Compound & Symmetry & Functional & Calculated density [g/cm3] & Formation energy ΔE$_{cp}$ relative to the most competing phases [meV/atom] & E$_{coh}$ per atom [eV atom⁻¹] & lab value \\
\hline
F$_4$LiLu & P2$_1$/c, no. 14 & r²SCAN & 6.32 & 62 & 5.52 & F4LiLu (I41/a): density = 6.15 g/cm³ \\